Simulation summary

| formula | theory | remark | result |
|---|---|---|---|
| Ag2BaGeS4(001)/cubic C(100) | r2SCAN+rVV10 | - | work of separation 1.01 J m-2; minimum atom–atom distance between film and substrate 1.84 Å; dipole potential step across the interface -1.13 eV |
| Fm-3m ZrO2(110) on R-3c AlF3(01-12) | r2SCAN+rVV10 | - | work of separation 0.548 J m-2; minimum atom–atom distance between film and substrate 2.23 Å; dipole potential step across the interface 0.542 eV |
| cubic GaN(100)/Ba2PbO4(001) | r2SCAN+rVV10 | - | work of separation 2.72 J m-2; minimum atom–atom distance between film and substrate 1.82 Å; dipole potential step across the interface 1.61 eV |
| Rh2O3(001)/cubic ZrO2(110) | r2SCAN+rVV10 | - | work of separation 1.75 J m-2; minimum atom–atom distance between film and substrate 1.96 Å; dipole potential step across the interface 1.53 eV |
| TiPtGe(110)/tetragonal BaTiO3(100) | r2SCAN+rVV10 | - | work of separation 1.82 J m-2; minimum atom–atom distance between film and substrate 1.99 Å; dipole potential step across the interface 0.34 eV |
| Re(0001)/La2SiO5(−101) (X1 oxyorthosilicate type) interface | r2SCAN+rVV10 | this method failed a lab check: a work of adhesion's change between two substrates | work of separation 1.22 J m-2; interfacial work of adhesion (bounded above by 2γ of the metal) 1.22 J m-2; equilibrium wetting angle θeq 128 deg |
| Ag(111)/MgGa2O4(001) (spinel type) interface | r2SCAN+rVV10 | this method failed a lab check: a work of adhesion's change between two substrates | work of separation 0.67 J m-2; interfacial work of adhesion (bounded above by 2γ of the metal) 0.67 J m-2; equilibrium wetting angle θeq 117 deg |
| Pt(110)/InGaP2(100) [zincblende (110)] | r2SCAN+rVV10 | this method failed a lab check: work of separation | work of separation 3.49 J m-2 |